First-principles data

| compound | symmetry | system | functional | lowest zone-center optical phonon frequency (negative if imaginary) [1/cm] |
|---|---|---|---|---|
| Ti4Pt4In2BiSb | I-4, no. 82 | uniaxial strain ε = +4.5% along [110] | PBEsol | 66.79 |
| Cd2Sn2P3Sb | C2, no. 5 | +3% (010) biaxial strain | PET-OMat-S (machine-learned potential) | 47.64 |